C₁₂H₂₂CoO₆ (space group P1̄, triclinic)
functional: r²SCAN+rVV10
net moment: 0.07 μB per atom

In₅Ga₅Sn (space group P6̄m2, hexagonal)
functional: r2SCAN meta-GGA
interband ε2 (0.5 eV): 215
interband ε2 (0.75 eV): 140
interband ε2 (1 eV): 106
interband ε2 (1.25 eV): 67
interband ε2 (1.5 eV): 46
interband ε2 (2 eV): 23

Sc₅Rh₆Au (space group Immm, orthorhombic)
functional: r2SCAN meta-GGA
mean Bader basin volume (Sc): 9.9 Å³
mean Bader basin volume (Rh): 20.9 Å³
mean Bader basin volume (Au): 19.8 Å³

La₃AuGa₂ (space group P4/mmm, tetragonal)
functional: optPBE-vdW
bulk modulus: 56 GPa